Calculated properties

| Formula | Space group | Functional | Result |
|---|---|---|---|
| Na₂Ba₃PaS₆ | C2/m | r²SCAN+rVV10 | average Bader charge of Na 0.87 e; average Bader charge of Ba 1.44 e; average Bader charge of Pa 2.26 e; average Bader charge of S -1.39 e |
| MgCu2-type HfMo₂ | - | r²SCAN | average Bader charge of Hf 1.41 e; average Bader charge of Mo -0.70 e |
| Y₄Rh₃Zn | P4/mmm | r²SCAN | average Bader charge of Y 1.59 e; average Bader charge of Rh -1.78 e; average Bader charge of Zn -1.02 e |
| Pt₂IrO₆ | C2/m | r²SCAN+rVV10 | average Bader charge of Pt 1.61 e; average Bader charge of Ir 1.78 e; average Bader charge of O -0.83 e |
| La₅Ni₂Ga | I4/mcm | r²SCAN | average Bader charge of La 0.92 e; average Bader charge of Ni -1.43 e; average Bader charge of Ga -1.74 e |
| Cu2Au12Zn5 | C2/m | r²SCAN | average Bader charge of Cu 0.35 e; average Bader charge of Au -0.34 e; average Bader charge of Zn 0.67 e |
| Zr2Rh3Zn2 | C2/m | r²SCAN | average Bader charge of Zr 1.68 e; average Bader charge of Rh -1.13 e; average Bader charge of Zn 0.01 e |
| CsLiReCl6 | P312 | r²SCAN+rVV10 | average Bader charge of Cs 0.90 e; average Bader charge of Li 0.91 e; average Bader charge of Re 1.85 e; average Bader charge of Cl -0.61 e |